Computed values

With r²SCAN, we obtain for ScIrPdAl (F4̄3m) a CIE 1976 lightness of 71, an a* (CIELAB colour) of 6, a CIELAB b* (+ yellow, − blue) of 9 and a C* of 11.
Calculations on Sc₄PSe₃ (Cmmm) with r²SCAN yield a CIE 1976 lightness of 51, an a* (CIELAB colour) of 12, a CIELAB b* (+ yellow, − blue) of -2 and a C* of 12.
With r²SCAN, we obtain for Y₃ZrPd₁₂ (P4/mmm) a CIE 1976 lightness of 79, an a* (CIELAB colour) of 0.00, a CIELAB b* (+ yellow, − blue) of -3 and a C* of 3.
With r²SCAN, we obtain for ScNi₂Ge₃ (I4/mmm) a CIE 1976 lightness of 77, an a* (CIELAB colour) of 1, a CIELAB b* (+ yellow, − blue) of 2 and a C* of 2.